Simulation summary

Ti6TaIn in R-3m
functional: r2SCAN
average Bader volume of Ti: 14.5 Å³
average Bader volume of Ta: 29.4 Å³
average Bader volume of In: 28.8 Å³

R-3m PdCoO2(0001) on Pm-3n Nb3Ge(110), fit 2
functional: r2SCAN+rVV10
separation work: 5.86 J/m2
shortest interfacial contact distance: 2.51 Å
work function of PdCoO₂ minus that of Nb₃Ge: 0.838 eV

Bi₂ZnZrO₆ in R3, nitrogen-for-oxygen substitution (N(O)), 9b site (0.1, 0.73, 0.28), under growth conditions most favorable to the defect
functional: r2SCAN with HSE06 band edges
ΔEf(q = +1) with the Fermi energy at the VBM: 2.34 eV
ΔEf(q = 0) with the Fermi energy at the VBM: 3.46 eV
ΔEf(q = -1) with the Fermi energy at the VBM: 4.90 eV

CdZnGe2P4 in I-4, holes
functional: r2SCAN + SOC
peak relaxation-time-normalized power factor at 300 K: 15 ×10¹⁰ W/(m K² s)
peak relaxation-time-normalized power factor at 600 K: 45 ×10¹⁰ W/(m K² s)
peak relaxation-time-normalized power factor at 900 K: 77 ×10¹⁰ W/(m K² s)

Fm-3m CaO(100) on Pnma NaMgF3(101)
functional: r2SCAN+rVV10 with HSE06 band edges
valence band offset Ev(CaO) − Ev(NaMgF₃): 3.52 eV
conduction band offset Ec(CaO) − Ec(NaMgF₃): -0.777 eV

Y2IrGa3 in Cm
functional: r2SCAN
Y 4d orbital occupancy per atom: 2.0
mean energy of the filled yttrium 4d states measured from the Fermi level: -2.51 eV
Ir 5d orbital occupancy per atom: 8.1
mean energy of the filled iridium 5d states measured from the Fermi level: -2.57 eV
Ga 4s orbital occupancy per atom: 1.1
mean energy of the filled gallium 4s states measured from the Fermi level: -6.82 eV

TiSe2 in R-3m
functional: r2SCAN+rVV10
ρλ figure of merit along the worst transport axis: 279 ×10⁻¹⁶ Ω m²

MnPtGe in P-6m2, (11-20)-oriented surface, 6.4 Å thick
functional: HSE06
theoretical electronic band gap: 0.00 eV